DFT results

Compound & Symmetry & Theory & Result \\
\hline
C$_{12}$H$_4$Cl$_8$CrN$_2$ & C2/c, #15 & r2SCAN+rVV10 & distance to the convex hull 308 meV/atom; atomization energy per atom 4.80 eV per atom; ρ 1.99 g/cm3 \\
K2MnHf3S8 & R3m & r2SCAN+rVV10 & distance to the convex hull 18 meV/atom; atomization energy per atom 5.25 eV per atom; ρ 4.19 g/cm3; formation energy per atom including spin-orbit coupling -1.682 eV per atom \\